Calculated properties

HSE06 run on CdGaSbTe (R3m) (remark: without LO-TO splitting) finished: highest zone-center phonon = 209 cm-1